Computed values

r2SCAN run on La2P3Pt7Sc in I-4m2, #119 finished: distance to the convex hull = 0.0 meV per atom, crystal binding energy relative to isolated atoms = 6.01 eV/atom, electronic DOS g(E_F) = 0.34 per eV per atom, bare linear specific-heat coefficient γ_b = 10.3 mJ/(mol K²), ρ = 12.71 g/cm³, E_form (SOC) = -1.230 eV/atom
r2SCAN run on Ho2In8Rh in P4/mmm, #123 finished: distance to the convex hull = 0.0 meV per atom, electronic DOS g(E_F) = 0.36 per eV per atom, bare linear specific-heat coefficient γ_b = 9.3 mJ/(mol K²), ρ = 8.81 g/cm³
r2SCAN run on Mo4Fe2N in Fd-3m finished: distance to the convex hull = 81 meV per atom, crystal binding energy relative to isolated atoms = 5.31 eV/atom, electronic DOS g(E_F) = 0.72 per eV per atom, bare linear specific-heat coefficient γ_b = 11.83 mJ/(mol K²), ρ = 9.39 g/cm³
r2SCAN run on Nb3Sb in Pm-3n, #223 finished: distance to the convex hull = 0.0 meV per atom, crystal binding energy relative to isolated atoms = 5.82 eV/atom, electronic DOS g(E_F) = 0.33 per eV per atom, bare linear specific-heat coefficient γ_b = 3.12 mJ/(mol K²), ρ = 9.03 g/cm³, E_form (SOC) = -0.363 eV/atom; vs experiment: Sommerfeld coefficient = 4.4 mJ/(mol K²) (A15, heat capacity), density = 9.126 g/cm³ (β-W)